formula, method, remark, result
AlGaAs2(112) (P-4m2) [zincblende (110)] deposited on AlGaN2(100) (Pmc21) [wurtzite (11-20)], r2SCAN+rVV10 with HSE06 band edges, -, valence band discontinuity ΔE_v (positive if higher in AlGaAs2) 1.77 eV; conduction band discontinuity ΔE_c (positive if higher in AlGaAs2) -0.87 eV
P4mm BaTiO3(100) on Amm2 KNbO3(100), r2SCAN+rVV10 with HSE06 band edges, -, valence band discontinuity ΔE_v (positive if higher in BaTiO3) 0.644 eV; conduction band discontinuity ΔE_c (positive if higher in BaTiO3) 0.638 eV
I-42d CuInSe2(110) on P-4m2 AlGaAs2(100) [zincblende (110)], r2SCAN+rVV10, not checked against measurements, valence band discontinuity ΔE_v (positive if higher in CuInSe2) 0.23 eV; conduction band discontinuity ΔE_c (positive if higher in CuInSe2) -1.13 eV
P-4m2 AlInP2(100) [zincblende (110)] on F-43m CuBr(110), r2SCAN+rVV10, this method missed its lab check, valence band discontinuity ΔE_v (positive if higher in AlInP2) -0.50 eV; conduction band discontinuity ΔE_c (positive if higher in AlInP2) 0.44 eV
Fm-3m NaI(100) on R-3m RbTmO2(0001), r2SCAN+rVV10 with HSE06 band edges, 4f levels left out, valence band discontinuity ΔE_v (positive if higher in NaI) -3.80 eV; conduction band discontinuity ΔE_c (positive if higher in NaI) -4.44 eV
SrZnO2(001) (Pnma) deposited on RbTmS2(0001) (R-3m), r2SCAN+rVV10 with HSE06 band edges, 4f levels left out, valence band discontinuity ΔE_v (positive if higher in SrZnO2) -3.16 eV; conduction band discontinuity ΔE_c (positive if higher in SrZnO2) -2.49 eV
BeO(10-10) (P63mc) deposited on Si(100) (Fd-3m), r2SCAN+rVV10 with HSE06 band edges, this method missed its lab check, valence band discontinuity ΔE_v (positive if higher in BeO) -4.74 eV
P21/c HfO2(111) on Pbam PbZrO3(100), r2SCAN+rVV10 with HSE06 band edges, -, valence band discontinuity ΔE_v (positive if higher in HfO2) -2.29 eV; conduction band discontinuity ΔE_c (positive if higher in HfO2) -0.16 eV